Simulation summary

With DFT-PBEsol, we obtain for Li<sub>2</sub>AlO<sub>2</sub>F (space group P-3m1) a cell volume of 48.10 Å³, a number of atoms in the cell of 6 and a volume per atom of 8.016 Å³.
Calculations on Cu2BeSiS4 (space group I-42m) with DFT (r2SCAN) yield a cell volume of 265.6 Å³ and a number of atoms in the cell of 16.
With r²SCAN+rVV10, we obtain for In<sub>2</sub>(CN<sub>2</sub>)<sub>3</sub> (space group R-3c) a cell volume (hexagonal axes, 66 atoms) of 916.7 Å³.
With DFT-PBEsol, we obtain for MnFeCo<sub>4</sub>Ga<sub>2</sub> (space group R3m) a cell volume (hexagonal axes, 48 atoms) of 538.2 Å³.
Calculations on Ba<sub>2</sub>BiScO<sub>6</sub> (space group Fm-3m) with DFT-PBEsol yield a cell volume (40 atoms) of 580.8 Å³.
With DFT-PBEsol, we obtain for Lu2Cr2CSi2 (space group Fmmm) a cell volume (Z = 4) of 415.7 Å³.
Calculations on Hf2NiGa3 (space group R-3m) with DFT-PBEsol yield a cell volume (hexagonal axes, Z = 3) of 278.5 Å³.
With DFT (LDA), we obtain for Fe2SiO4 (space group Pnma) a cell volume (28 atoms) of 276.1 Å³.
Calculations on C<sub>6</sub>H<sub>7</sub>ClO<sub>3</sub> (space group P1) with rVV10 yield a cell volume (17 atoms) of 155.7 Å³.
With DFT (r2SCAN), we obtain for Ni<sub>2</sub>ZnSi (space group Fm-3m) a cell volume (Z = 4) of 177.9 Å³.
With DFT (r2SCAN), we obtain for NaAlSiO<sub>4</sub> (space group I-4) a cell volume of 186.1 Å³ and a number of atoms in the cell of 14.
Calculations on Pb<sub>6</sub>S<sub>3</sub>SeTe<sub>2</sub> (space group C2/m) with DFT (r2SCAN) yield a cell volume (24 atoms) of 712.7 Å³ and a volume per atom of 29.69 Å³.
With DFT (r2SCAN), we obtain for BaGdO<sub>2</sub> (space group R-3m) a cell volume (hexagonal axes, 12 atoms) of 208.2 Å³ and a volume per atom of 17.35 Å³.
With DFT (r2SCAN), we obtain for RaBaH<sub>3</sub> (space group P2<sub>1</sub>/m) a cell volume (Z = 2) of 246.3 Å³.
Calculations on Ti<sub>2</sub>Pt<sub>2</sub>AlSb (space group I-42d) with DFT (r2SCAN) yield a cell volume of 451.7 Å³ and a number of formula units Z of 4.
With BEEF-vdW, we obtain for Mn<sub>2</sub>Ru<sub>3</sub>Zn (space group P-3m1) a cell volume of 162.3 Å³ and a number of formula units Z of 2.